First-principles data

DFT (PBEsol) predicts that a NaCl-type NpAs(001) slab (11.4 Å thick film) has a net magnetization of 1.91 μB/atom.